trigonal Nb$_3$Si$_5$C$_8$ (P3m1); DFT (r2SCAN); unit cell volume 189.4 Å³; number of formula units Z 1
trigonal IrRuCu$_2$Al$_4$ (P3m1); DFT (PBEsol); unit cell volume 114.7 Å³; number of formula units Z 1